DFT results

Crystal; Symmetry; Method; Unit cell volume [Å³]; Number of formula units Z; Volume per atom [Å³]
CdAlSiAs3; I-42d; HSEsol; 1104; 8; 23.00